{"formula": "LiPt2Cu", "sg": "R-3m", "xc": "DFT-PBEsol", "resistivity of a square wire of width 8 nm at 300 K, including spin-orbit coupling [uOhm cm]": 8.1}